Simulation summary

When BaZnAsF in #129 (calculated at 300 K) is calculated with r2SCAN, the cubic force at classical thermal amplitudes (% of harmonic) is 23, the percentage of the inverse lifetime of heat-carrying phonons due to four-phonon collisions is 7 and the coherence contribution to lattice thermal conductivity in percent is 3.

We ran r2SCAN+rVV10 on defect chalcopyrite CdAl2Te4 (calculated at 300 K) and found that its cubic force at classical thermal amplitudes (% of harmonic) is 19, its percentage of the inverse lifetime of heat-carrying phonons due to four-phonon collisions is 9 and its coherence contribution to lattice thermal conductivity in percent is 1.

When barium metaniobate in #20 (calculated at 300 K) is calculated with r2SCAN, the cubic force at classical thermal amplitudes (% of harmonic) is 15, the percentage of the inverse lifetime of heat-carrying phonons due to four-phonon collisions is 10 and the coherence contribution to lattice thermal conductivity in percent is 34.

We ran r2SCAN+rVV10 on GeP2S6 in #146 (calculated at 600 K) and found that its cubic force at classical thermal amplitudes (% of harmonic) is 22, its percentage of the inverse lifetime of heat-carrying phonons due to four-phonon collisions is 9 and its coherence contribution to lattice thermal conductivity in percent is 5.

When Zn2OSe in #122 (calculated at 300 K) is calculated with r2SCAN, the cubic force at classical thermal amplitudes (% of harmonic) is 22, the percentage of the inverse lifetime of heat-carrying phonons due to four-phonon collisions is 10 and the coherence contribution to lattice thermal conductivity in percent is 1.

We ran r2SCAN on alpha-BaCaAlF7 (calculated at 300 K) and found that its cubic force at classical thermal amplitudes (% of harmonic) is 18, its percentage of the inverse lifetime of heat-carrying phonons due to four-phonon collisions is 10 and its coherence contribution to lattice thermal conductivity in percent is 27.

We ran r2SCAN on Sr2YBiO6 in P21/c (at 300 K) and found that its cubic force at classical thermal amplitudes (% of harmonic) is 16, its percentage of the inverse lifetime of heat-carrying phonons due to four-phonon collisions is 11 and its coherence contribution to lattice thermal conductivity in percent is 11.

When La2OS2 in #36 (calculated at 300 K) is calculated with r2SCAN, the cubic force at classical thermal amplitudes (% of harmonic) is 15, the percentage of the inverse lifetime of heat-carrying phonons due to four-phonon collisions is 8 and the coherence contribution to lattice thermal conductivity in percent is 9.